Computed values

Compound & Functional & Remark & Vibrational thermal conductivity at 600 K in the Allen–Feldman model [W/m-K] \\
\hline
a-Ta$_{0.4}$Hf$_{0.28}$Al$_{0.16}$Zr$_{0.16}$O$_{2.12}$ & r²SCAN+rVV10 & a learned potential made the glass; this method failed its lab check; its conductivities tend to be low & 0.936 \\